DFT results

SrAlGeH [P3m1] was studied in PET-OMAD-S (machine-learned potential), where its conventional cell volume equals 74.93 Å³ and its number of atoms in the cell equals 4.
CsCdUI6 [P312] was studied in r²SCAN+U, where its cell volume equals 473.8 Å³ and its number of formula units Z equals 1.